With r2SCAN, we obtain for BaMg3In9 intermetallic in C2/m an energy above hull of 50 meV/atom, a cohesive energy of 2.43 eV/atom, a states at Fermi level of 0.40 per eV per atom, an unenhanced Sommerfeld coefficient of 12.2 mJ/(mol K²) and a density of 6.06 g/cm³.
With r2SCAN, we obtain for YMnAl2 intermetallic in Cmcm an energy above hull of 49 meV/atom, a cohesive energy of 4.04 eV/atom, a states at Fermi level of 0.52 per eV per atom, an unenhanced Sommerfeld coefficient of 4.84 mJ/(mol K²) and a density of 4.24 g/cm³.
With r2SCAN, we obtain for Ba2MgAu2 intermetallic in Ibam an energy above hull of 30 meV/atom, a cohesive energy of 3.16 eV/atom, a states at Fermi level of 0.51 per eV per atom, an unenhanced Sommerfeld coefficient of 5.95 mJ/(mol K²), a density of 6.87 g/cm³ and a formation energy with spin-orbit coupling of -0.643 eV/atom.
Calculations on calcium gallium antimonide (Ca5Ga2Sb) in I4/mcm with r2SCAN yield an energy above hull of 10 meV/atom, a cohesive energy of 3.02 eV/atom, a states at Fermi level of 0.42 per eV per atom, an unenhanced Sommerfeld coefficient of 7.84 mJ/(mol K²), a density of 3.27 g/cm³ and a formation energy with spin-orbit coupling of -0.686 eV/atom.